DFT results

When Cd2HgS2Te [P3m1] is calculated with DFT (PBEsol), the unit cell volume is 167.6 Å³ and the number of formula units Z is 1.
When tetragonal Sr$_6$MgAg [I4/mmm] is calculated with r2SCAN meta-GGA, the unit cell volume (16 atoms) is 711.2 Å³.
We ran r2SCAN meta-GGA on CaMg2N2 [P-3m1] and found that its unit cell volume (5 atoms) is 65.38 Å³ and its volume per atom is 13.08 Å³.
We ran r2SCAN+rVV10 on trigonal Y$_4$Th$_2$Zr$_3$O$_{14}$Br$_2$F$_2$ [P$\bar{3}$m1] and found that its unit cell volume (27 atoms) is 391.8 Å³.
We ran DFT (PBEsol) on cubic SrPdCdCu [F$\bar{4}$3m] and found that its unit cell volume (16 atoms) is 323.0 Å³.
When rhombohedral YLuScAlO$_6$ [R3] is calculated with DFT (PBEsol), the unit cell volume (hexagonal axes) is 353.0 Å³ and the number of formula units Z is 3.
We ran PBEsol, at 300 K with vibrations, on the crystal relaxed again in that on smithsonite (ZnCO$_3$) [R$\bar{3}$c] and found that its unit cell volume (hexagonal axes) is 283.8 Å³ and its number of atoms in the cell is 30.
When monoclinic AgZn$_2$GaTe$_4$ [Pm] is calculated with LDA+U, the volume of the conventional unit cell is 223.8 Å³, the number of atoms in the cell is 8 and the volume per atom is 27.98 Å³.
We ran r2SCAN meta-GGA on Zr3Ni [Pm-3n] and found that its volume of the conventional unit cell is 155.9 Å³ and its number of formula units Z is 2.
When trigonal BaMgMo$_2$O$_8$ [P$\bar{3}$m1] is calculated with r2SCAN meta-GGA, the unit cell volume is 202.0 Å³ and the number of formula units Z is 1.
We ran DFT (PBEsol) on tetragonal ScSnInC$_2$ [P$\bar{4}$m2] and found that its conventional cell volume is 102.5 Å³ and its number of atoms in the cell is 5.
We ran r2SCAN meta-GGA on Pd5AuIn4 [P4/mmm] and found that its unit cell volume (Z = 1) is 172.4 Å³.
When orthorhombic Ga$_4$PAs$_2$Sb [Amm2] is calculated with r2SCAN meta-GGA, the conventional cell volume (16 atoms) is 379.1 Å³.
We ran r2SCAN+rVV10 on monoclinic Cu$_2$PdCl$_6$ [C2/m] and found that its cell volume V (Z = 2) is 398.7 Å³.
When YMnSi [P4/nmm] is calculated with MACE-MPA-0 (machine-learned potential), the cell volume V is 112.3 Å³ and the number of formula units Z is 2.
We ran PW91 on cubic SnO [Fm$\bar{3}$m] and found that its cell volume is 135.9 Å³ and its number of atoms in the cell is 8.